Calculations on an YRbTe2(10-10) slab (space group P6_3/mmc, hexagonal) with the study of adsorption in HSE06+D4 (starting from r2SCAN+rVV10's structures) yield an adsorption energy E_ads of CO calculated using HSE06 with the D4 dispersion correction of -0.62 eV.